{"compound": "tetragonal Tl₂NiFeF₆", "space_group": "I4/mmm", "method": "r2SCAN+U", "local magnetic moment on Ni [μB]": -1.75, "local magnetic moment on Fe [μB]": 3.45}
{"compound": "tetragonal LuNpO₄", "space_group": "P4/mmm", "method": "r²SCAN", "local magnetic moment on Np [μB]": 1.91, "local magnetic moment on O [μB]": -0.04}
{"compound": "MoPd12Ga3", "space_group": "P4/mmm", "method": "r²SCAN", "local magnetic moment on Mo [μB]": 0.49}
{"compound": "monoclinic Rb₂CeYS₄", "space_group": "P2/m", "method": "r2SCAN+rVV10", "local magnetic moment on Ce [μB]": 0.99}